K4SeS (P4/mmm) was studied in PET-OMAD-S (machine-learned potential), where its volume per atom equals 35 Å3/atom.
Within PBE, IrTe2 (P-3m1) is found to have a smallest principal value of the plasma frequency tensor of 3.63 eV, a free-carrier plasma frequency along the direction where it is highest of 5.14 eV, a root mean square Fermi velocity of 5.73 10⁵ m/s, a resistivity scaling figure of merit ρ0 × λ of 13.8 10⁻¹⁶ Ω m², a ρ0λ along the optimal transport axis of 11.5 10⁻¹⁶ Ω m² and a ρλ figure of merit along the least favorable axis of 22.4 10⁻¹⁶ Ω m².
Within LDA, A15 Mo3Al (at 12 GPa) is found to have a density of electronic states g(E) within roughly 0.2 eV on either side of the Fermi level of 0.356 states/eV per atom.
PdPtTe3 (R-3m) was studied in optB86b-vdW, where its crystallographic density Dx equals 9.47 g cm⁻³, its ΔE vs. competing phases equals 8 meV/atom and its D(EF) equals 0.36 per eV per atom.
AlMoO4 (P-1) was studied in r²SCAN+U, where its crystallographic density Dx equals 5.21 g cm⁻³.
C14 VBe2 (P63/mmc) was studied in BEEF-vdW, where its crystallographic density Dx equals 3.93 g cm⁻³ and its D(EF) equals 0.59 per eV per atom. Measurements on it find a density of 3.834 g/cm³ (X-ray density).
Cs2(NO2)Cl (Pmc21) was studied in HSE06+D3, where its net magnetization equals 0.0 μB per atom.
Cs2CdPbBr6 (Fm-3m) was studied in PET-MAD-S 1.6 (machine-learned potential), where its VRH shear modulus G equals 10.37 GPa, its VRH Young's modulus equals 27.17 GPa, its elastic stiffness coefficient c11 equals 46.40 GPa, its elastic stiffness coefficient c12 equals 12.64 GPa, its elastic stiffness coefficient c44 equals 7.40 GPa and its Poisson's ratio (Hill) equals 0.310.
ZrWN (P3m1) was studied in PBEsol, where its unit-cell parameter a equals 3.132 Å, its c lattice constant equals 4.841 Å, its crystallographic density Dx equals 11.67 g cm⁻³ and its mean nearest-neighbour distance equals 2.153 Å.
RbF2 (C2/m) was studied in r²SCAN+rVV10, where its volume per atom equals 18 Å3/atom.
melilite-type Na2LiBe2F7 was studied in r2SCAN, where its ε(0) equals 6.
disilver sulfide (P2_12_12_1) was studied in HSE06, where its theoretical energy gap equals 0.1 eV. Experiment gives Ag2S (α) a band gap of 1.0 eV (approximate).